DFT results

According to r2SCAN, tetragonal Ba3Ge4Te (No. 140) has a calculated density of 5.09 g/cc, a signed distance to the hull of all other phases (positive above) of 34 meV/atom and an E_coh of 3.96 eV per atom.